[Boltzmann equation in r2SCAN] β-CaSiO3 in P-1, no. 2: share of the lattice thermal conductivity that is tunnelling between modes at 600 K by the Boltzmann equation in r2SCAN = 31.00 %, ratio of the best direction's lattice thermal conductivity to the worst's at 600 K by the Boltzmann equation in r2SCAN = 1.75, lattice thermal conductivity in its worst direction at 600 K by the Boltzmann equation in r2SCAN = 2.01 W/(m K), mean width of the phonons, as a share of their frequency, at 600 K by the Boltzmann equation in r2SCAN = 4.30 %, mean lattice thermal conductivity in r2SCAN at 600 K = 2.7 W/(m K)